First-principles data

rock-salt chromium nitride by PBEsol (remark: not the ground state; doubtful) → volume of the conventional unit cell 66.50 Å³, number of formula units Z 4
orthorhombic intermetallic MnFe2Co (#47) by PBE (remark: doubtful) → unit cell volume (4 atoms) 44.56 Å³
orthorhombic tungsten molybdenum selenide W3MoSe8 (#25) by GFN1-xTB (tight binding) → volume of the conventional unit cell 228.5 Å³, number of atoms in the cell 12, volume per atom 19.04 Å³
MgMo2O7 (P42/m) by r²SCAN → volume of the conventional unit cell (20 atoms) 714.8 Å³, volume per atom 35.74 Å³
VCr4P3 (I4/mcm) by PBE → unit cell volume (Z = 4) 370.6 Å³, volume per atom 11.58 Å³
Hf4GaC3 (P63/mmc) by r²SCAN → volume of the unit cell 229.9 Å³, number of atoms in the cell 16
monoclinic magnesium tin cadmium telluride MgSn2CdTe4 (#10) by r²SCAN → unit cell volume 239.4 Å³, number of atoms in the cell 8
Cs3Ag2Cl3IBr (I-4m2) by PBEsol → volume of the conventional unit cell (20 atoms) 745.2 Å³
orthorhombic Zr3HfCN3 (#38) by PET-OMat-S (machine-learned potential) → unit-cell volume (16 atoms) 196.0 Å³, volume per atom 12.25 Å³
Li2Fe4GeAs3 (P4mm) by r²SCAN → unit cell volume (10 atoms) 188.5 Å³
monoclinic InBiSb2Te6 (#8) by PBE+D3(BJ) → unit-cell volume (20 atoms) 633.9 Å³
tetragonal intermetallic Sc6MgAl2 (#136) by r²SCAN → unit cell volume 395.8 Å³, number of atoms in the cell 18